DFT results

We ran r²SCAN on NbAs in Pnma and found that its average partial charge on niobium by Bader partitioning is 1.11 e and its average partial charge on arsenic by Bader partitioning is -1.11 e. We ran r²SCAN on rhombohedral Al9Pt3Y in R32, rhombohedral and found that its average partial charge on yttrium by Bader partitioning is 1.58 e and its average partial charge on aluminum by Bader partitioning is 1.48 e. We ran r²SCAN on monoclinic Be2Cl6Zn in C2/c, monoclinic and found that its average partial charge on zinc by Bader partitioning is 1.20 e, its average partial charge on beryllium by Bader partitioning is 1.73 e and its average partial charge on chlorine by Bader partitioning is -0.78 e. When Pd3Pt2Au4 in C2/m is calculated with r²SCAN, the average partial charge on palladium by Bader partitioning is 0.09 e, the average partial charge on platinum by Bader partitioning is -0.12 e and the average partial charge on gold by Bader partitioning is -0.01 e. We ran r²SCAN on tetragonal Ir4Mg3V in P4/mmm, tetragonal and found that its average partial charge on magnesium by Bader partitioning is 1.62 e, its average partial charge on vanadium by Bader partitioning is 1.37 e and its average partial charge on iridium by Bader partitioning is -1.56 e. When orthorhombic Au2GePdSr in Imm2, orthorhombic is calculated with r²SCAN, the average partial charge on strontium by Bader partitioning is 1.46 e, the average partial charge on palladium by Bader partitioning is -0.36 e, the average partial charge on gold by Bader partitioning is -0.65 e and the average partial charge on germanium by Bader partitioning is 0.21 e. When monoclinic BrRe3Se4 in P2_1/c, monoclinic is calculated with r²SCAN, the average partial charge on rhenium by Bader partitioning is 0.76 e, the average partial charge on selenium by Bader partitioning is -0.45 e and the average partial charge on bromine by Bader partitioning is -0.48 e. We ran r²SCAN on tetragonal Li2O5SiTi in P4/nmm, tetragonal and found that its average partial charge on lithium by Bader partitioning is 0.91 e, its average partial charge on titanium by Bader partitioning is 2.30 e, its average partial charge on silicon by Bader partitioning is 3.32 e and its average partial charge on oxygen by Bader partitioning is -1.49 e. When monoclinic Ni5Pd2Pt5 in C2/m, monoclinic is calculated with r²SCAN, the average partial charge on nickel by Bader partitioning is 0.41 e, the average partial charge on palladium by Bader partitioning is -0.07 e and the average partial charge on platinum by Bader partitioning is -0.38 e. We ran r2SCAN+rVV10 on monoclinic Br2I4Rb2Tc in C2/m, monoclinic and found that its average partial charge on rubidium by Bader partitioning is 0.85 e, its average partial charge on technetium by Bader partitioning is 1.17 e, its average partial charge on iodine by Bader partitioning is -0.45 e and its average partial charge on bromine by Bader partitioning is -0.54 e. When rhombohedral Os3Si2V2 in R3m, rhombohedral is calculated with r²SCAN, the average partial charge on vanadium by Bader partitioning is 1.26 e, the average partial charge on osmium by Bader partitioning is -1.24 e and the average partial charge on silicon by Bader partitioning is 0.59 e. When Pb2AcAgS4 in Cmcm is calculated with r2SCAN+rVV10, the average partial charge on silver by Bader partitioning is 0.33 e, the average partial charge on lead by Bader partitioning is 1.07 e, the average partial charge on actinium by Bader partitioning is 2.08 e and the average partial charge on sulfur by Bader partitioning is -1.14 e. We ran r2SCAN+rVV10 on tetragonal Ag2MgSnTe4 in I-42m, tetragonal and found that its average partial charge on silver by Bader partitioning is 0.13 e, its average partial charge on magnesium by Bader partitioning is 1.59 e, its average partial charge on tin by Bader partitioning is 0.83 e and its average partial charge on tellurium by Bader partitioning is -0.67 e. When monoclinic CeS6Sb3 in P2_1/m, monoclinic is calculated with r2SCAN+rVV10, the average partial charge on cerium by Bader partitioning is 1.87 e, the average partial charge on antimony by Bader partitioning is 1.28 e and the average partial charge on sulfur by Bader partitioning is -0.95 e. We ran r2SCAN+rVV10 on rhombohedral As3Ba8Cl4Rh in R-3m, rhombohedral and found that its average partial charge on barium by Bader partitioning is 1.33 e, its average partial charge on rhodium by Bader partitioning is -1.61 e, its average partial charge on arsenic by Bader partitioning is -1.83 e and its average partial charge on chlorine by Bader partitioning is -0.88 e. When Ag2CdSnSe2S2 in C2 is calculated with r2SCAN+rVV10, the average partial charge on silver by Bader partitioning is 0.38 e, the average partial charge on cadmium by Bader partitioning is 0.88 e, the average partial charge on tin by Bader partitioning is 1.43 e, the average partial charge on selenium by Bader partitioning is -0.69 e and the average partial charge on sulfur by Bader partitioning is -0.84 e. We ran r²SCAN on tetragonal Ba2Pt4RhSb3 in P-4m2, tetragonal and found that its average partial charge on barium by Bader partitioning is 1.31 e, its average partial charge on rhodium by Bader partitioning is -0.11 e, its average partial charge on platinum by Bader partitioning is -0.90 e and its average partial charge on antimony by Bader partitioning is 0.36 e. When tetragonal HfRh2Ti3 in P4mm, tetragonal is calculated with r²SCAN, the average partial charge on hafnium by Bader partitioning is 0.54 e, the average partial charge on titanium by Bader partitioning is 0.93 e and the average partial charge on rhodium by Bader partitioning is -1.60 e. We ran r2SCAN+U on trigonal Cl6HgPuTl in P-31c, trigonal and found that its average partial charge on thallium by Bader partitioning is 0.81 e, its average partial charge on mercury by Bader partitioning is 0.97 e, its average partial charge on plutonium by Bader partitioning is 2.08 e and its average partial charge on chlorine by Bader partitioning is -0.64 e. When tetragonal AuCu4Y5 in P4/mmm, tetragonal is calculated with r²SCAN, the average partial charge on yttrium by Bader partitioning is 1.55 e, the average partial charge on copper by Bader partitioning is -1.50 e and the average partial charge on gold by Bader partitioning is -1.75 e. We ran r2SCAN+rVV10 on orthorhombic KSe5Sr2U in Immm, orthorhombic and found that its average partial charge on potassium by Bader partitioning is 0.87 e, its average partial charge on strontium by Bader partitioning is 1.54 e, its average partial charge on uranium by Bader partitioning is 1.97 e and its average partial charge on selenium by Bader partitioning is -1.18 e. When monoclinic Al3Au2Ca in C2/m, monoclinic is calculated with r²SCAN, the average partial charge on calcium by Bader partitioning is 1.43 e, the average partial charge on gold by Bader partitioning is -2.97 e and the average partial charge on aluminum by Bader partitioning is 1.50 e. We ran r²SCAN on tetragonal In2Rh3Zn in P4/mmm, tetragonal and found that its average partial charge on rhodium by Bader partitioning is -0.62 e, its average partial charge on zinc by Bader partitioning is 0.45 e and its average partial charge on indium by Bader partitioning is 0.71 e. We ran r²SCAN on tetragonal Al4Fe3Zn in P4/mmm, tetragonal and found that its average partial charge on iron by Bader partitioning is -1.03 e, its average partial charge on zinc by Bader partitioning is -0.61 e and its average partial charge on aluminum by Bader partitioning is 0.92 e.